First-principles data

hexagonal Cs4Na2PAs (P-6m2, #187) | DFT-PBEsol | minimum optical phonon frequency ω_min at the Γ point (imaginary modes negative) 30.14 cm^-1